DFT-r2SCAN run on rhombohedral YOF, diffusion of interstitial Pd, q=0 finished: migration barrier (within the (0 0 1) plane) = 1.52 eV, upper bound on the migration barrier (in all three dimensions) = 1.94 eV
DFT-r2SCAN run on Rb2AuBrF8 (Immm) finished: electrons per atom (filled shells, Rb 4p) = 6.0, band centre from the valence band top (filled shells, Rb 4p) = -8.12 eV, electrons per atom (filled shells, Au 5d) = 8.6, band centre from the valence band top (filled shells, Au 5d) = -3.10 eV, electrons per atom (filled shells, Br 4p) = 3.3, band centre from the valence band top (filled shells, Br 4p) = -3.90 eV
DFT-r2SCAN run on Ba3In3Sn (C2/m, no. 12) finished: states at the Fermi level = 0.53 per eV per atom
r²SCAN+rVV10 run on cubic scandium trialuminide (111)/orthorhombic germanium selenide (100) stack finished: shortest distance across = 2.58 Å, interface dipole = 0.13 eV
DFT-HSE06 run on TmMnO3 (P63cm) (remark: 4f moments left out) finished: sizes of the largest moments within atomic spheres (Mn) = 3.26 μB [expt.: ordered moment 3.8 μB (hexagonal, for Mn, 4.2 K)]
DFT-r2SCAN run on Y2ZnRhO6 (P21/c, no. 14) finished: shear modulus = 68.4 GPa, Young's modulus = 183 GPa, Poisson ratio = 0.33, density = 6.43 g/cm³, hydrostatic bulk modulus = 181 GPa, universal anisotropy index = 0.24
DFT-r2SCAN run on Er2Co12P7 (P-6, no. 174) finished: mean Bader basin volume (Er) = 13.2 Å³, mean Bader basin volume (Co) = 10.3 Å³, mean Bader basin volume (P) = 13.6 Å³
DFT-HSE06 run on Ga3Al2N4P (R3m, no. 160), +0.5% biaxial strain in the (10-10) plane finished: volume = 13 Å³ per atom
DFT-r2SCAN run on Ba3Ag4Ga4 (Immm), (103) surface finished: work function = 2.6 eV
DFT-r2SCAN run on Mo2NiRh (Pmm2, no. 25), on the lattice of Mo2IrRh finished: density of states within about 0.2 eV of the Fermi level = 0.801 states/eV per atom, mean Fermi velocity = 3.870 10⁵ m/s, Drude plasma energy (mean over directions) = 5.254 eV, resistivity times mean free path, ρλ (mean over directions) = 8.506 10⁻¹⁶ Ω m²
DFT-r2SCAN run on CoNi4Ir (P-1, no. 2) finished: field gradient's asymmetry (Co) = 0.94
DFT-r2SCAN run on NbMn3Pd12 (P4/mmm) finished: site moments (Nb) = -0.07 μB
r²SCAN+rVV10 and r²SCAN run on Sr4SbPO (I4mm, no. 107) finished: strongest infrared line = 342 cm-1, strongest infrared line's intensity = 1158 km/mol, total infrared intensity = 3653 km/mol, highest polar longitudinal frequency = 379 cm-1
SG4 run on Ga3BP4 (Amm2, no. 38) finished: lowest optical phonon at the zone centre (negative if imaginary) = 71.60 cm⁻¹
DFT-r2SCAN run on Ra2InNbO6 (Fm-3m) finished: electrons per atom (filled shells, O 2p) = 5.1, band centre from the valence band top (filled shells, O 2p) = -1.58 eV
DFT-r2SCAN run on TaMn3 (P3m1) (remark: metallic, and in good metals electrons carry most of the heat) finished: bulk over shear modulus = 1.04, longitudinal sound speed = 4.88 km/s, transverse sound speed = 3.17 km/s, mean sound speed = 3.48 km/s, Debye temperature = 429 K, minimum lattice thermal conductivity = 1.1 W/(m K)
DFT-r2SCAN run on MgMn2ZnSn2 (P4mm) finished: density = 6.05 g/cm³, energy above competing phases = 63 meV/atom, cohesive energy = 2.75 eV/atom, states at Fermi level = 0.53 per eV per atom
DFT-r2SCAN run on Cs2PtC2 (P-3m1, no. 164) finished: electrons per atom (filled shells, Cs 5p) = 6.0, band centre from the valence band top (filled shells, Cs 5p) = -9.48 eV, electrons per atom (filled shells, Pt 5d) = 9.1, band centre from the valence band top (filled shells, Pt 5d) = -2.03 eV, electrons per atom (filled shells, C 2p) = 3.3, band centre from the valence band top (filled shells, C 2p) = -3.82 eV
DFT-r2SCAN run on CaAgAs (P4/nmm) finished: electrons per atom (filled shells, Ag 4d) = 9.9, band centre from the valence band top (filled shells, Ag 4d) = -5.16 eV, electrons per atom (filled shells, As 4s) = 1.8, band centre from the valence band top (filled shells, As 4s) = -11.10 eV, electrons per atom (filled shells, As 4p) = 4.7, band centre from the valence band top (filled shells, As 4p) = -2.70 eV
DFT-r2SCAN run on Fe10AlB3 (Fm-3m, no. 225) (remark: with most of the surface rearranged) finished: elongation of the equilibrium shape = 1, flatness of the equilibrium shape = 1, mean surface energy of the equilibrium shape = 2.38 J/m², formation energy of a 5 nm particle = 0.073 eV per atom, sphericity of the equilibrium shape = 0.98
r²SCAN+rVV10 run on Cs2Hg2GeI4 (I4/mmm, no. 139) finished: energy above hull = 43 meV/atom, cohesive energy = 2.33 eV/atom, density = 5.98 g/cm³, formation energy with spin-orbit coupling = -0.869 eV/atom
DFT-r2SCAN run on SrY2Mg9 (R-3m, no. 166) finished: mean Bader basin volume (Sr) = 23.5 Å³, mean Bader basin volume (Y) = 24.1 Å³, mean Bader basin volume (Mg) = 26.6 Å³
HISS run on CsKPdI2Cl2 (P2/m, no. 10) finished: volume = 38 Å³ per atom
DFT-r2SCAN run on hexagonal WC (P-6m2), -2.4% uniaxial strain along [1-100] finished: density of states within about 0.2 eV of the Fermi level = 0.122 states/eV per atom, energy relative to the unstrained cell = 11.96 meV/atom, uniaxial stress, positive in tension = -15.84 GPa
r²SCAN+rVV10 run on amorphous (TiO2)0.6(Al2O3)0.25(HfO2)0.15 (remark: a learned potential made the glass) finished: harmonic heat capacity (500 K) = 0.718 J/(g K), harmonic heat capacity (600 K) = 0.749 J/(g K)
DFT-PBEsol run on SrCuSF (P4/nmm, no. 129), As_S, 1 in 8 finished: substitution energy = 1.7 eV
DFT-HSE06 run on NaLiPo (P4/nmm, no. 129) finished: theoretical least direct gap = 1.95 eV, theoretical band gap with spin-orbit coupling = 1.15 eV, theoretical least direct gap with spin-orbit coupling = 1.15 eV
DFT-r2SCAN run on NaLaCu2P2 (P-3m1, no. 164) finished: width of hyperbolic range = 0.10 eV, mean interband ε2 from 800 to 2500 nm = 3.6
r²SCAN+rVV10 run on PdAu2Bi2Sb2 (C2/m, no. 12) finished: plasma frequency = 5.29 eV, rms Fermi velocity = 8.10 ×10⁵ m/s, resistivity times mean free path = 15.2 ×10⁻¹⁶ Ω m², lowest plasma frequency = 4.81 eV, highest plasma frequency = 5.65 eV, resistivity times mean free path along best axis = 13.8 ×10⁻¹⁶ Ω m²
DFT-r2SCAN run on largely disordered HfLa–a-ZrO2 interface, with 7 interfacial O atoms per nm² (remark: a learned potential made the glass) finished: work function of the parted electrode = 2.818 eV
DFT-r2SCAN run on Mg2Pd5Al (Pbam) finished: field gradient Vzz (Mg) = 0.24 ×10²¹ V/m², field gradient's asymmetry (Mg) = 0.38, quadrupole coupling size (Mg) = 1.16 MHz, highest NQR line (Mg) = 0.337 MHz, field gradient Vzz (Al) = 1.41 ×10²¹ V/m², field gradient's asymmetry (Al) = 0.19
DFT-r2SCAN run on Cu6Zn5Ga (Cmmm, no. 65) finished: electrons per atom (filled shells, Ga 4p) = 3.3, band centre from the Fermi level (filled shells, Ga 4p) = -4.10 eV